Simulation summary

compound; space group; method; result
MgCdSe2; R3m; r²SCAN; "unit cell volume (hexagonal axes) 330.5 Å³; number of formula units Z 3"
tetragonal Sc7ZrSb4; #121; HSE; volume of the conventional unit cell (24 atoms) 553.2 Å³
cubic SrBaCsFrF6; #216; GGA-PBEsol; "unit cell volume 932.3 Å³; number of formula units Z 4"
GaP; -; MS2; volume of the unit cell (8 atoms) 165.7 Å³